{"formula": "CaTiVCoCu", "sg": "Imm2, orthorhombic", "xc": "r2SCAN meta-GGA", "conventional cell volume (Z = 2) [Å³]": 175.8}
{"formula": "strontium palladium sulfide (Sr5Pd4S)", "sg": "P-4m2, tetragonal", "xc": "r2SCAN meta-GGA", "conventional cell volume (Z = 1) [Å³]": 276.4, "volume per atom [Å³]": 27.64}
{"formula": "titanium tungsten nitride (TiWN)", "sg": "Cmmm, orthorhombic", "xc": "PET-OMat-S (machine-learned potential)", "conventional cell volume [Å³]": 148.2, "number of atoms in the cell": 12}
{"formula": "Zn2Y2Cu2As3P", "sg": "Cm, monoclinic", "xc": "r2SCANh+SOC", "conventional cell volume (20 atoms) [Å³]": 380.8}
{"formula": "cadmium gallium aluminum sulfide (Cd4Ga3Al5S16)", "sg": "R-3m, rhombohedral", "xc": "r2SCANh", "conventional cell volume (hexagonal axes) [Å³]": 1651, "number of formula units Z": 3}
{"formula": "chromium indium arsenide (Cr2InAs3)", "sg": "P1, triclinic", "xc": "r2SCAN+rVV10", "conventional cell volume (Z = 4) [Å³]": 490.6}
{"formula": "orthorhombic perovskite SrSnO3", "sg": "Pnma, orthorhombic", "xc": "rigid-ion Morse (force field)", "conventional cell volume (Z = 4) [Å³]": 267.2}
{"formula": "Ru3Si", "sg": "P63/mmc", "xc": "r2SCAN meta-GGA", "conventional cell volume (Z = 2) [Å³]": 106.3, "volume per atom [Å³]": 13.29}
{"formula": "LiKPdH2", "sg": "I4mm", "xc": "r2SCAN meta-GGA", "conventional cell volume [Å³]": 163.0, "number of formula units Z": 2}
{"formula": "La4SbTe3", "sg": "Cmmm, orthorhombic", "xc": "r2SCAN+rVV10", "conventional cell volume (16 atoms) [Å³]": 544.0}
{"formula": "GeZr2TiO8", "sg": "C2/m", "xc": "DFT (PBEsol)", "conventional cell volume (Z = 2) [Å³]": 271.5}
{"formula": "Pd-Au-Al compound Pd3AuAl2", "sg": "P2_1/m, monoclinic", "xc": "r2SCAN meta-GGA", "conventional cell volume (Z = 2) [Å³]": 177.6}
{"formula": "Ta4NbN5", "sg": "P-6m2", "xc": "r2SCAN meta-GGA", "conventional cell volume [Å³]": 108.3, "number of formula units Z": 1, "volume per atom [Å³]": 10.83}
{"formula": "CsNO2", "sg": "P4_2/ncm, tetragonal", "xc": "r2SCAN meta-GGA", "conventional cell volume (Z = 4) [Å³]": 317.8}
{"formula": "lanthanum scandium antimonide (LaScSb)", "sg": "I4/mmm, tetragonal", "xc": "DFT (PBE)", "conventional cell volume (12 atoms) [Å³]": 346.0, "volume per atom [Å³]": 28.83}
{"formula": "iridium gold germanide (IrAuGe2)", "sg": "Pmn2_1, orthorhombic", "xc": "SCAN", "conventional cell volume (8 atoms) [Å³]": 131.0}